{"formula": "ZnPmSbO", "sg": "P4/nmm, tetragonal", "xc": "r²SCAN", "principal EFG component Vzz at the Zn site [×10²¹ V/m²]": -0.98, "quadrupole asymmetry parameter for zinc": 0.00, "magnitude of e²qQ/h at the Zn site [MHz]": 2.88, "Zn NQR frequency ν_NQR (highest line) [MHz]": 0.865, "principal EFG component Vzz at the Sb site [×10²¹ V/m²]": 4.92, "quadrupole asymmetry parameter for antimony": 0.00}
{"formula": "InAu2Mg8", "sg": "C2/m, monoclinic", "xc": "r²SCAN", "principal EFG component Vzz at the In site [×10²¹ V/m²]": 4.37, "quadrupole asymmetry parameter for indium": 0.63, "magnitude of e²qQ/h at the In site [MHz]": 81.7, "In NQR frequency ν_NQR (highest line) [MHz]": 13.2}
{"formula": "Sr8BaAs6", "sg": "R-3, rhombohedral", "xc": "r²SCAN+rVV10", "principal EFG component Vzz at the Ba site [×10²¹ V/m²]": 7.77, "quadrupole asymmetry parameter for barium": 0.00, "magnitude of e²qQ/h at the Ba site [MHz]": 44.3, "Ba NQR frequency ν_NQR (highest line) [MHz]": 22.2, "principal EFG component Vzz at the As site [×10²¹ V/m²]": -2.06, "quadrupole asymmetry parameter for arsenic": 0.30}
{"formula": "Sc2NiN2", "sg": "I4/mmm, tetragonal", "xc": "r²SCAN", "principal EFG component Vzz at the Ni site [×10²¹ V/m²]": -3.57, "quadrupole asymmetry parameter for nickel": 0.00, "magnitude of e²qQ/h at the Ni site [MHz]": 14.0, "Ni NQR frequency ν_NQR (highest line) [MHz]": 6.98, "principal EFG component Vzz at the Sc site [×10²¹ V/m²]": 3.61, "quadrupole asymmetry parameter for scandium": 0.00}
{"formula": "ordered CsAgSe0.5S0.5", "sg": "P2_1/m, monoclinic", "xc": "r²SCAN+rVV10", "principal EFG component Vzz at the Se site [×10²¹ V/m²]": -17.6, "quadrupole asymmetry parameter for selenium": 0.69, "principal EFG component Vzz at the S site [×10²¹ V/m²]": -8.23, "quadrupole asymmetry parameter for sulfur": 0.50, "magnitude of e²qQ/h at the S site [MHz]": 13.8, "S NQR frequency ν_NQR (highest line) [MHz]": 7.19}
{"formula": "CaSO4", "sg": "I4_1/amd, tetragonal", "xc": "r²SCAN", "principal EFG component Vzz at the Ca site [×10²¹ V/m²]": -1.74, "quadrupole asymmetry parameter for calcium": 0.00, "magnitude of e²qQ/h at the Ca site [MHz]": 1.71, "Ca NQR frequency ν_NQR (highest line) [MHz]": 0.367, "principal EFG component Vzz at the S site [×10²¹ V/m²]": 0.007, "quadrupole asymmetry parameter for sulfur": 0.00}
{"formula": "PrOBr", "sg": "P4/nmm, tetragonal", "xc": "r²SCAN", "principal EFG component Vzz at the O site [×10²¹ V/m²]": 0.34, "quadrupole asymmetry parameter for oxygen": 0.00, "magnitude of e²qQ/h at the O site [MHz]": 0.208, "O NQR frequency ν_NQR (highest line) [MHz]": 0.062, "principal EFG component Vzz at the Br site [×10²¹ V/m²]": -4.27, "quadrupole asymmetry parameter for bromine": 0.00}
{"formula": "C18H28CuF2N4O6", "sg": "P-1, triclinic", "xc": "r²SCAN+rVV10", "principal EFG component Vzz at the Cu site [×10²¹ V/m²]": -8.30, "quadrupole asymmetry parameter for copper": 0.14, "magnitude of e²qQ/h at the Cu site [MHz]": 44.2, "Cu NQR frequency ν_NQR (highest line) [MHz]": 22.1, "principal EFG component Vzz at the F site [×10²¹ V/m²]": 27.2, "quadrupole asymmetry parameter for fluorine": 0.19}